Simulation summary

Calculations on the scandium titanium nickel silicide Sc₂TiNi₄Si₄ in Immm with r2SCAN yield a Sc 3d electron count per atom (filled states) of 2.0, a Sc 3d-band center vs. E_F (occupied states) of -2.40 eV, a Ti 3d electron count per atom (filled states) of 3.0, a Ti 3d-band center vs. E_F (occupied states) of -1.79 eV, a Ni 3d electron count per atom (filled states) of 8.9 and a Ni 3d-band center vs. E_F (occupied states) of -2.38 eV.

With r2SCAN, we obtain for the molybdenum aluminum silicide Mo₂Al₈Si in C2/m a Mo 4d electron count per atom (filled states) of 5.9, a Mo 4d-band center vs. E_F (occupied states) of -2.46 eV, an Al 3p electron count per atom (filled states) of 2.0, an Al 3p-band center vs. E_F (occupied states) of -4.15 eV, a Si 3p electron count per atom (filled states) of 2.5 and a Si 3p-band center vs. E_F (occupied states) of -3.91 eV.

With r2SCAN, we obtain for La₆CoRhIn₂ intermetallic in P-1 a La 5d electron count per atom (filled states) of 2.1, a La 5d-band center vs. E_F (occupied states) of -1.73 eV, a La 4f electron count per atom (filled states) of 0.2, a La 4f-band center vs. E_F (occupied states) of -1.55 eV, a Co 3d electron count per atom (filled states) of 7.9 and a Co 3d-band center vs. E_F (occupied states) of -2.16 eV.

With r2SCAN+rVV10, we obtain for BaInAsO in Pmc2₁ an As 4s electron count per atom (filled states) of 1.6, an As 4s-band center vs. VBM (occupied states) of -9.91 eV, an As 4p electron count per atom (filled states) of 4.2, an As 4p-band center vs. VBM (occupied states) of -1.61 eV, an O 2p electron count per atom (filled states) of 5.0 and an O 2p-band center vs. VBM (occupied states) of -3.62 eV.

Calculations on Nb₃InSn intermetallic in P2₁/m with r2SCAN yield a Sn 5s electron count per atom (filled states) of 1.2, a Sn 5s-band center vs. E_F (occupied states) of -8.26 eV, a Sn 5p electron count per atom (filled states) of 2.7 and a Sn 5p-band center vs. E_F (occupied states) of -3.51 eV.

With r2SCAN, we obtain for La₂RhAl₇ intermetallic in P-4m2 a La 5d electron count per atom (filled states) of 2.3, a La 5d-band center vs. E_F (occupied states) of -2.19 eV, a La 4f electron count per atom (filled states) of 0.1, a La 4f-band center vs. E_F (occupied states) of -1.62 eV, a Rh 4d electron count per atom (filled states) of 8.4 and a Rh 4d-band center vs. E_F (occupied states) of -2.28 eV.

Calculations on the tantalum nickel germanide Ta₂Ni₉Ge in P4/mmm with r2SCAN yield a Ge 4p electron count per atom (filled states) of 3.3 and a Ge 4p-band center vs. E_F (occupied states) of -4.87 eV.

With r2SCAN, we obtain for Mg3MnH7 in P63/mmc a Mn 3d electron count per atom (filled states) of 6.6, a Mn 3d-band center vs. VBM (occupied states) of -0.98 eV, a H 1s electron count per atom (filled states) of 1.5 and a H 1s-band center vs. VBM (occupied states) of -4.55 eV.